{"formula": "monoclinic TaSn2SSe5", "sg": "#8", "case": "nanosheet, 2-layer-thick film", "xc": "r2SCAN+D3(BJ)", "energy of cleavage [J m⁻²]": 0.33}
{"formula": "tetragonal La2FePt3Si4", "sg": "#115", "xc": "r2SCAN", "cell volume per atom [Å3/atom]": 18.1}
{"formula": "(1 0 0) tetragonal Ga5As3Sb2 surface", "sg": "#119", "case": "film 6.2 angstroms in thickness", "xc": "HISS", "surface energy per unit area [J m⁻²]": 0.70}
{"formula": "film of hexagonal Hf2S(0001) on trigonal Mg4Nb2O9(0001)", "xc": "r2SCAN+rVV10 with HSE06 band edges", "remark": "this method failed a lab check: a barrier's change between two metals on one substrate", "n-type Schottky barrier [eV]": 0.815, "p-type Schottky barrier [eV]": 4.43}
{"formula": "orthorhombic Ba4Ti3O10", "sg": "#42", "xc": "r2SCAN", "heat capacity per unit mass at constant volume and 298 K [kJ/(kg K)]": 0.407}
{"formula": "Fr2AsOF5", "sg": "I4mm", "case": "at 1.5 GPa", "xc": "PET-MAD-S 1.6 (machine-learned potential)", "cell volume per atom [Å3/atom]": 20.0}
{"formula": "rhombohedral magnesium cyanamide", "sg": "#166", "case": "Al incorporated on the Mg sublattice (AlMg)", "xc": "r2SCAN with HSE06 band edges", "ε(0/+) − E_v [eV]": 3.45, "E_c − ε(0/+) [eV]": 1.63, "ε(2−/−) − E_v [eV]": 4.78, "E_c − ε(2−/−) [eV]": 0.30}
{"formula": "Rh3Ni", "sg": "I4/mmm", "case": "neutral Rh vacancy (site 1 of 2), 32-atom cell, Rh-rich", "xc": "PBEsol", "formation enthalpy [eV]": 2.32}
{"formula": "(11-20) rhombohedral CaBi3O6 surface", "sg": "#148", "xc": "r2SCAN", "E_vac − E_F [eV]": 4.31}
{"formula": "GaAl2PSb2", "sg": "P3m1", "case": "+2.4% biaxial strain in the (0001) plane", "xc": "PBEsol", "cell volume per atom [Å3/atom]": 27.1}
{"formula": "trigonal ZnIn3Te5", "sg": "#156", "xc": "rev-vdW-DF2", "calculated bandgap [eV]": 0.00}
{"formula": "orthorhombic uranyl chloride", "sg": "#62", "xc": "r2SCAN shifted to the HSE06 gap with spin–orbit coupling", "n(0)": 1.97, "optical permittivity ε_opt": 3.89, "589 nm refractive index": 2.07, "optical anisotropy Δn in the long-wavelength limit": 0.182, "birefringence at a wavelength of 589 nm": 0.284, "constringence": 10}
{"formula": "Mg2(AsO4)F", "sg": "Cc", "xc": "r2SCAN shifted to the HSE06 gap", "refractive index n along [010] at λ = 589 nm": 1.63, "refractive index at 589 nm for light polarized at 7° to a": 1.63, "n(589 nm) nearly ⊥ ab": 1.64}
{"formula": "rhombohedral KLi6IrO6", "sg": "#166", "xc": "r2SCAN", "√⟨u_c²⟩ of O at 298 K [Å]": 0.077, "square root of the mean-square displacement (MSD) of O along an axis normal to c at 298 K [Å]": 0.081}
{"formula": "MnP2S6", "sg": "R3", "xc": "r2SCAN+rVV10 shifted to the HSE06 gap", "calculated absorption edge offset above E_g [eV]": 0.19, "absorption threshold for vertical transitions at α = 10 μm⁻¹ [eV]": 1.48, "linear absorption coefficient (direct transitions, 589 nm) [per μm]": 27, "η_max of an ideal 0.5 μm thick solar cell (direct transitions only) [%]": 26.4}
{"formula": "NaCl-type cadmium sulphide", "case": "Ru incorporated on the Cd sublattice (RuCd), on 1 of 27 sublattice sites", "xc": "r2SCAN", "a-axis lattice constant [Å]": 5.437, "doped-site bond distance d_avg, averaged over the 6 nearest neighbours [Å]": 2.463, "change in average atomic volume [%]": -0.905}
{"formula": "cubic In3VO6", "sg": "#206", "xc": "PBEsol+U, on the structure from r2SCAN+U, of the electrons alone, at long wavelengths", "refractive index": 2.252, "Δn": 0.000}
{"formula": "monoclinic Y6AuS5", "sg": "#12", "xc": "r2SCAN", "K_0 [GPa]": 87}
{"formula": "SbTe", "sg": "Fm-3m", "xc": "r2SCAN+rVV10", "magnetic moment [μ_B/atom]": 0.00}
{"formula": "orthorhombic NaCdAuTe2", "sg": "#49", "xc": "r2SCAN+rVV10", "principal component of the electric field gradient at the tellurium site [×10²¹ V/m²]": 19.2, "η of the EFG at Te": 0.46}
{"formula": "tetragonal HfNbSn4", "sg": "#140", "xc": "r2SCAN", "electronic density of states N(E_F) with SO coupling [per eV per atom]": 0.59}
{"formula": "AgZn2InTe4", "sg": "I-42m", "case": "Mg on In's site, in the growth that favours it most", "xc": "r2SCAN+rVV10 with HSE06 band edges", "formation energy with the Fermi level at midgap [eV]": 0.12}
{"formula": "monoclinic C6H8N2O2", "sg": "#14", "case": "at 4 GPa", "xc": "rVV10", "lowest zone-center optical phonon frequency (negative if imaginary) [cm⁻¹]": 70.69}
{"formula": "Ti6InSb2", "sg": "P-62m", "xc": "r2SCAN", "electronic density of states N(E_F) with SO coupling [per eV per atom]": 0.48}
{"formula": "orthorhombic La4HF3Cl8", "sg": "#44", "case": "at 1 GPa", "xc": "HSE12", "calculated minimum direct band gap [eV]": 5.931}
{"formula": "monoclinic C5H13NO", "sg": "#14", "xc": "HSE06", "calculated smallest direct band-gap energy E_g,dir [eV]": 6.57, "calculated E_gap with SO coupling [eV]": 6.56}
{"formula": "TlI-type tin(II) sulfide", "case": "F incorporated on the S sublattice (FS)", "xc": "HSE06", "remark": "By its imaginary polar vibration the perfect crystal would distort at 0 K, and these numbers are for the undistorted form", "ε(0/+) − E_v [eV]": 0.57, "E_c − ε(0/+) [eV]": 0.00}
{"formula": "a-Ga–As–Te (30 at.% Ga, 6 at.% As and 64 at.% Te)", "xc": "r2SCAN with HSE06's shift", "remark": "a learned potential made the glass; this method failed a lab check: Tauc gap, between like materials", "calculated E_g (Tauc) [eV]": 0.806}
{"formula": "monoclinic Na2InTi(PO4)3", "sg": "#9", "xc": "HSE06", "calculated bandgap [eV]": 4.14}
{"formula": "Cs4KPu3O12", "sg": "I4/m", "xc": "r2SCAN+U", "saturation magnetisation μ_0M_s [T]": 0.16}
{"formula": "tetragonal CrNiRh2", "sg": "#139", "xc": "r2SCAN", "volume-normalised absorption cross-section of a small spherical particle in water over 400–700 nm [μm²/μm³]": 11, "volume-normalised absorption cross-section of a small spherical particle in water over 700–1350 nm [μm²/μm³]": 2.6}
{"formula": "I4/mcm Mo5Si3(110) on R3m GeTe(11-20), fit 2", "xc": "r2SCAN+rVV10", "remark": "this method failed a lab check: work of separation", "work of separation [J m⁻²]": 2.39}